Ag9In4 with 7/36 substitution of Ag atoms by Pt and 6/16 substitution of In atoms by Sn / r2SCAN (remark: it fails the test of stability) / volume change on forming from the elements: -6.41 % / heat of formation: -0.152 eV/atom / energy above competing phases: 0.085 eV/atom
AgIn:Au (5 Au_Ag per 10 Ag sites) / r2SCAN (remark: it fails the test of stability) / volume change on forming from the elements: -1.50 % / heat of formation: -0.121 eV/atom / energy above competing phases: 0.11 eV/atom
solid Cu6Sn5 / r2SCAN / volume change on forming from the elements: -5.93 % / heat of formation: -40.8 kJ/mol / energy above competing phases: 9.1 kJ/mol
solid PtSb2 / r2SCAN / volume change on forming from the elements: -12.38 % / heat of formation: -153.51 kJ/mol / energy above competing phases: -70.71 kJ/mol / Young's modulus: 174.700 GPa / bulk modulus: 117.3 GPa / shear modulus: 69.8 GPa
AuSn2:Bi (8 Bi_Sn per 16 Sn sites) / r2SCAN / volume change on forming from the elements: -1.51 % / heat of formation: -0.0967 eV/atom / energy above competing phases: 0.032 eV/atom
AuSn4 with 2/4 substitution of Au atoms by Co and 5/16 substitution of Sn atoms by In / r2SCAN (remark: it fails the test of stability) / volume change on forming from the elements: -2.58 % / heat of formation: -0.0671 eV/atom / energy above competing phases: 0.029 eV/atom
NiSb3 / r2SCAN / volume change on forming from the elements: -7.99 % / heat of formation: -50.4 kJ/mol / energy above competing phases: 6.0 kJ/mol / Young's modulus: 101 GPa / bulk modulus: 79 GPa / shear modulus: 39 GPa
Ni13Ga9 / r2SCAN / volume change on forming from the elements: -15.0 % / heat of formation: -799 kJ/mol / energy above competing phases: -13.9 kJ/mol
solid FeGa3 / r2SCAN / volume change on forming from the elements: -10.4 % / heat of formation: -39.76 kJ/mol / energy above competing phases: -15.2 kJ/mol / Young's modulus: 187 GPa / bulk modulus: 118 GPa / shear modulus: 76 GPa
NiSn:Co (3 Co_Ni per 10 Ni sites) / r2SCAN / volume change on forming from the elements: -10.4 % / heat of formation: -0.178 eV/atom / energy above competing phases: 0.023 eV/atom
Au2Al:Ag (2 Ag_Au per 16 Au sites) / r2SCAN / volume change on forming from the elements: -2.89 % / heat of formation: -0.297 eV/atom / energy above competing phases: 0.0081 eV/atom
solid Au9In4 / r2SCAN / volume change on forming from the elements: -6.54 % / heat of formation: -188 kJ/mol / energy above competing phases: 29 kJ/mol / Young's modulus: 58.1 GPa / bulk modulus: 113 GPa / shear modulus: 21 GPa
PtSn with 3/10 substitution of Pt atoms by Zn and 5/10 substitution of Sn atoms by In / r2SCAN (remark: it fails the test of stability) / volume change on forming from the elements: -2.00 % / heat of formation: -0.4977 eV/atom / energy above competing phases: 0.0694 eV/atom
Ni2Ga with 6/16 substitution of Ni atoms by Cu and 1/8 substitution of Ga atoms by Al / r2SCAN / volume change on forming from the elements: -13.4 % / heat of formation: -0.285 eV/atom / energy above competing phases: 0.027 eV/atom
solid NiAl3 / r2SCAN / volume change on forming from the elements: -1.68 % / heat of formation: -159.6 kJ/mol / energy above competing phases: -4.8 kJ/mol / Young's modulus: 187 GPa / bulk modulus: 125 GPa / shear modulus: 75 GPa
CuSn with Zn on 5 of 10 Cu sites / r2SCAN / volume change on forming from the elements: -0.26 % / heat of formation: -0.0224 eV/atom / energy above competing phases: 0.0378 eV/atom